DFT results

| Formula | Space group | Functional | Remark | Result |
|---|---|---|---|---|
| Bi3Se4Br | P21/m | r²SCAN+rVV10 | - | net moment m per formula unit 0.00 μ_B |
| Ca8Fe3Rh2 | Pm-3m | DFT-PBE | another spin order may be lower | total magnetic moment 8.31 μB/formula unit |
| V3Fe5Zn2 | R3m, no. 160 | DFT (r2SCAN) | - | net magnetic moment 0.00 μB/formula unit |
| TiVO4 | Imm2 | DFT-PBEsol | - | total magnetic moment 0.96 μB/formula unit |
| NbMoGaC | P6_3mc, no. 186 | DFT (r2SCAN) | - | net magnetic moment 0.00 μB per formula unit |
| K3Au3P2 | R-3m | DFT (r2SCAN) | - | net moment m per formula unit 0.00 μ_B |
| LaFe2Al3 | Cmcm, no. 63 | DFT (r2SCAN) | - | net magnetic moment 0.00 μB/formula unit |
| CoNi2B2 | C2/m, no. 12 | DFT (r2SCAN) | - | net moment m per formula unit 0.00 μ_B |
| La6PdCu | I4/mmm, no. 139 | DFT (r2SCAN) | - | total spin moment 0.00 μB per formula unit |
| CrFe3Te4 | P-43m | DFT-PBEsol | another spin order may be lower | net magnetic moment 7.58 μB/formula unit |
| GdAg2Au | Pmmn, no. 59 | DFT (r2SCAN) | - | total magnetic moment 0.00 μB/formula unit |
| Cs2TiTe3 | C2/m, no. 12 | DFT-PBE | - | total spin moment per formula unit 0.00 μB |